DFT results

DFT (LDA) run on Cd4HgTe5 (R3m) finished: unit-cell volume (hexagonal axes) = 978.8 Å³, number of formula units Z = 3
optB88-vdW run on hexagonal Ta4SnC2P (P-6m2, no. 187) finished: volume of the conventional unit cell (Z = 1) = 118.7 Å³, volume per atom = 14.83 Å³